Computed values

BaCuP (P63/mmc, No. 194), p-type conduction | r2SCAN+SOC (remark: The undoped crystal's own electrons and holes change the coefficient by 10 μV/K or more up to 10²⁰ per cm³ at 300 K, up to 10²¹ at 600 K and up to 10²¹ at 900 K, and the second set's often at heavier doping and lower temperature too. Those values, of which some even have their sign reversed, hang on the overlap, and on giving electrons and holes the same relaxation time. r2SCAN can close a real gap. HSE06 gives these bands no gap) | thermopower at room temperature for a doping level of 1e+18 cm⁻³ -1 μV K⁻¹ | thermopower at room temperature for a doping level of 1e+19 cm⁻³ -1 μV K⁻¹ | thermopower at room temperature for a doping level of 1e+20 cm⁻³ 1 μV K⁻¹ | thermopower at room temperature for a doping level of 1e+21 cm⁻³ 20 μV K⁻¹
LaGeS3 (P21/c, No. 14), p-type conduction | HSE06+SOC | thermopower at room temperature for a doping level of 1e+18 cm⁻³ 511 μV K⁻¹ | thermopower at room temperature for a doping level of 1e+19 cm⁻³ 315 μV K⁻¹ | thermopower at room temperature for a doping level of 1e+20 cm⁻³ 137 μV K⁻¹ | thermopower at room temperature for a doping level of 1e+21 cm⁻³ 36 μV K⁻¹
Ca2In2S5 (P-3m1, No. 164), electrons in the conduction band | r2SCAN+SOC | thermopower at room temperature for a doping level of 1e+18 cm⁻³ -317 μV K⁻¹ | thermopower at room temperature for a doping level of 1e+19 cm⁻³ -141 μV K⁻¹ | thermopower at room temperature for a doping level of 1e+20 cm⁻³ -38 μV K⁻¹
quartz-type BAsO4 (P3121), holes | r2SCAN+SOC (remark: The holes are so heavy that they may hop rather than move in bands, which the calculation assumes) | thermopower at room temperature for a doping level of 1e+18 cm⁻³ 813 μV K⁻¹ | thermopower at room temperature for a doping level of 1e+19 cm⁻³ 615 μV K⁻¹ | thermopower at room temperature for a doping level of 1e+20 cm⁻³ 417 μV K⁻¹ | thermopower at room temperature for a doping level of 1e+21 cm⁻³ 220 μV K⁻¹